DFT results

Q: What does r²SCAN give for La2CuAlS5 (space group Cmc21)?
A: The EFG tensor eigenvalue Vzz for Cu is 7.35 ×10²¹ V/m², the η of the EFG at Cu is 0.11, the magnitude of CQ(Cu) is 39.1 MHz, the highest-frequency Cu NQR line is 19.6 MHz, the EFG tensor eigenvalue Vzz for Al is -0.63 ×10²¹ V/m² and the η of the EFG at Al is 0.86.

Task: estimate the r²SCAN+rVV10 result for Nd2PdGeRu2O12 (space group No. 149).
Answer: mass density 6.24 g/cm³ and decomposition energy (negative if stable) 5 meV atom⁻¹

Task: estimate the r²SCAN+rVV10 result for ScCu4P2(11-20) (space group No. 166) (3.9 Å film).
Answer: calculated band gap 0.00 eV

Q: What does r²SCAN+D3(BJ)-ATM+SOC give for Cs3Rb2CuSb2 (space group No. 166)?
A: The enthalpy of formation is -0.51 eV atom⁻¹.

Q: What does r²SCAN give for Y3Au2Zn2Si4 (space group No. 71)?
A: The N(EF) with SOC is 0.32 per eV per atom.

Q: What does r²SCAN+rVV10 give for YSc3Cu4 (space group No. 123) (on the lattice of YSc3Pd4)?
A: The DOS within ~0.2 eV of EF is 0.614 states/eV per atom.

Task: estimate the r²SCAN result for Bi2Zr4O11 (space group No. 15).
Answer: enthalpy of formation -2.95 eV atom⁻¹

Task: estimate the r²SCAN+rVV10 result for melt-quenched amorphous zinc germanium tungsten aluminum oxide (Ge/(Zn+Ge+W+Al) = 0.25, W/(Zn+Ge+W+Al) = 0.2, Al/(Zn+Ge+W+Al) = 0.05) (remark: a learned potential made the glass; this method failed its lab check; its conductivities tend to be low).
Answer: Allen–Feldman κ at 100 K 0.366 W/m-K, Allen–Feldman κ at 150 K 0.465 W/m-K, Allen–Feldman κ at 200 K 0.528 W/m-K, Allen–Feldman κ at 250 K 0.570 W/m-K, Allen–Feldman κ at 400 K 0.641 W/m-K and Allen–Feldman κ at 500 K 0.665 W/m-K

Task: estimate the r²SCAN+U shifted to the HSE06 gap result for U2(C2O4)F6·2H2O (space group No. 15).
Answer: RI at 589 nm (26° from the c axis) 1.59, real part of the refractive index for E ∥ b at 589 nm 1.65 and n (λ = 589 nm, E at 33° to a) 1.77

Task: estimate the r²SCAN result for Cu2GaF6(001) (space group No. 58) (outermost layer Cu, subsurface 2 F).
Answer: change in distance of the outermost Cu atoms from the slab midplane on relaxation -0.26 angstrom

Task: estimate the r²SCAN+rVV10 result for simple cubic Sb.
Answer: unscreened Drude plasma energy 10.77 eV, position of the lowest plasmon resonance 5.17 eV, quasi-static Q_LSPR (−ε1/ε2) at 633 nm 4.3, solar absorptance at zero transmittance 7 %, visible transmittance T_vis at a film thickness of 10 nm 18 % and average interband dielectric loss factor ε″ over the 800–2500 nm band 40

Task: estimate the r²SCAN+rVV10 result for C14H12CdN8S2 (space group No. 2).
Answer: mean on-site interatomic force constant (IFC) for Cd 102 N/m, mean on-site interatomic force constant (IFC) for C 799 N/m, mean on-site interatomic force constant (IFC) for N 609 N/m, mean on-site interatomic force constant (IFC) for H 226 N/m and mean on-site interatomic force constant (IFC) for S 219 N/m

Q: What does r²SCAN+U shifted to the HSE06 gap give for FeHP2O7 (space group No. 14)?
A: The long-wavelength limit of the optical refractive index n∞ is 1.70, the clamped-ion dielectric permittivity ε(∞) is 2.91, the real part of the complex refractive index at 589 nm is 1.74, the birefringence in the long-wavelength limit is 0.048, the birefringence (λ = 589 nm) is 0.052 and the V-number is 26.

Q: What does HSE give for TiSnO4(110) (space group No. 109) (outermost layer 2 O, subsurface TiSn, from the bulk band edges)?
A: The surface electron affinity χ is 5.26 eV.

Q: What does LDA give for Hf2WGa2(100) (space group No. 127) (13.8 Å film)?
A: The E_vac − EF is 4.33 eV.

Q: What does r²SCAN+U+rVV10 give for Cd3CoCl8 (space group No. 166)?
A: The largest sphere-integrated spin magnetisation is 2.69 Bohr magnetons.